Computed values

ScZrPtZn (No. 47)
functional: r2SCAN
per-atom electron population of the occupied Zn(3d) states: 9.9
occupied Zn 3d band centre relative to EF: -7.53 eV